Calculated properties

Q: What does r2SCAN give for Ba3Al2N4 (C2/c, #15) (T = 600 K)?
A: The cubic forces at classical thermal displacements percent of harmonic is 22, the four phonon percent of heat carrying phonons scattering is 20 and the tunnelling percent of conductivity is 41.

Q: What does r2SCAN give for Sr2CaPtO6 (P21/c, #14) (T = 600 K)?
A: The cubic forces at classical thermal displacements percent of harmonic is 22, the four phonon percent of heat carrying phonons scattering is 17 and the tunnelling percent of conductivity is 30.

Task: estimate the r2SCAN result for Ba2N2F (C2/c) (at 300 K).
Answer: cubic forces at classical thermal displacements percent of harmonic 20 and four phonon percent of heat carrying phonons scattering 20

Q: What does r²SCAN+rVV10 give for Tl2PbHfS4 (C2/c, #15) (T = 300 K)?
A: The cubic forces at classical thermal displacements percent of harmonic is 20, the four phonon percent of heat carrying phonons scattering is 17 and the tunnelling percent of conductivity is 22.

Task: estimate the r2SCAN result for Cu2MnCr3Se8 (R-3m) (at 600 K).
Answer: cubic forces at classical thermal displacements percent of harmonic 27, four phonon percent of heat carrying phonons scattering 12 and tunnelling percent of conductivity 5

Q: What does r²SCAN+U give for Ca6MnO8 (Fm-3m, #225) (T = 300 K)?
A: The cubic forces at classical thermal displacements percent of harmonic is 15, the four phonon percent of heat carrying phonons scattering is 4 and the tunnelling percent of conductivity is 5.

Task: estimate the r²SCAN+rVV10 result for CuHg2GaSe4 (I-42m, #121) (T = 300 K).
Answer: cubic forces at classical thermal displacements percent of harmonic 24, four phonon percent of heat carrying phonons scattering 32 and tunnelling percent of conductivity 11

Task: estimate the r2SCAN result for GeSi2O6 (C2/c, #15) (T = 600 K).
Answer: cubic forces at classical thermal displacements percent of harmonic 19

Q: What does r2SCAN give for ordered Ba0.5Sr0.5MgSi (P4mm, #99) (T = 300 K)?
A: The cubic forces at classical thermal displacements percent of harmonic is 18, the four phonon percent of heat carrying phonons scattering is 4 and the tunnelling percent of conductivity is 3.

Task: estimate the r²SCAN+rVV10 result for Sr6SeS5 (C2/m) (at 600 K).
Answer: cubic forces at classical thermal displacements percent of harmonic 25 and four phonon percent of heat carrying phonons scattering 12

Q: What does r²SCAN+rVV10 give for GaSiSe (R-3m) (at 600 K)?
A: The cubic forces at classical thermal displacements percent of harmonic is 22, the four phonon percent of heat carrying phonons scattering is 18 and the tunnelling percent of conductivity is 1.

Task: estimate the r2SCAN result for TaO2 (Pbca) (at 300 K).
Answer: cubic forces at classical thermal displacements percent of harmonic 15, four phonon percent of heat carrying phonons scattering 2 and tunnelling percent of conductivity 3

Task: estimate the r²SCAN+rVV10 result for ordered Mg0.8Cd0.2Se (P3m1, #156) (T = 300 K).
Answer: cubic forces at classical thermal displacements percent of harmonic 22 and four phonon percent of heat carrying phonons scattering 18

Task: estimate the r²SCAN+rVV10 result for ScAlSe3 (Pnma) (at 300 K).
Answer: cubic forces at classical thermal displacements percent of harmonic 18, four phonon percent of heat carrying phonons scattering 7 and tunnelling percent of conductivity 1

Q: What does r2SCAN give for Ga2Al2As2O9 (Pbam, #55) (T = 600 K)?
A: The cubic forces at classical thermal displacements percent of harmonic is 19.

Task: estimate the r2SCAN result for CaMg2TeO6 (R3, #146) (T = 300 K).
Answer: cubic forces at classical thermal displacements percent of harmonic 14, four phonon percent of heat carrying phonons scattering 4 and tunnelling percent of conductivity 5

Task: estimate the r2SCAN result for Ca2MgF6 (P42/mnm, #136) (T = 600 K).
Answer: cubic forces at classical thermal displacements percent of harmonic 29, four phonon percent of heat carrying phonons scattering 21 and tunnelling percent of conductivity 32

Q: What does r2SCAN give for YOF (Pnma, #62) (T = 300 K)?
A: The cubic forces at classical thermal displacements percent of harmonic is 14, the four phonon percent of heat carrying phonons scattering is 5 and the tunnelling percent of conductivity is 4.

Q: What does r²SCAN+U give for TbFeO3 (Pnma, #62) (T = 300 K)?
A: The cubic forces at classical thermal displacements percent of harmonic is 14, the four phonon percent of heat carrying phonons scattering is 9 and the tunnelling percent of conductivity is 8.

Q: What does r2SCAN give for ThB4O8 (C2/c, #15) (T = 600 K)?
A: The cubic forces at classical thermal displacements percent of harmonic is 14, the four phonon percent of heat carrying phonons scattering is 6 and the tunnelling percent of conductivity is 16.

Q: What does r2SCAN give for aragonite-type LaBO3 (T = 300 K)?
A: The cubic forces at classical thermal displacements percent of harmonic is 14, the four phonon percent of heat carrying phonons scattering is 6 and the tunnelling percent of conductivity is 7.

Q: What does r²SCAN+rVV10 give for Cs2Zn3S4 (Ibam, #72) (T = 300 K)?
A: The cubic forces at classical thermal displacements percent of harmonic is 24, the four phonon percent of heat carrying phonons scattering is 9 and the tunnelling percent of conductivity is 9.

Q: What does r²SCAN+U give for ErCrTeO6 (P-31c) (at 300 K)?
A: The cubic forces at classical thermal displacements percent of harmonic is 13, the four phonon percent of heat carrying phonons scattering is 4 and the tunnelling percent of conductivity is 2.

Task: estimate the r2SCAN result for olivine Mn2GeS4 (T = 300 K).
Answer: cubic forces at classical thermal displacements percent of harmonic 19, four phonon percent of heat carrying phonons scattering 9 and tunnelling percent of conductivity 12